| compound | symmetry | theory | conventional cell volume [Å³] | number of atoms in the cell |
|---|---|---|---|---|
| tetragonal Zr2TiSiO8 | I-4m2, tetragonal | GGA-PBE | 285.3 | 24 |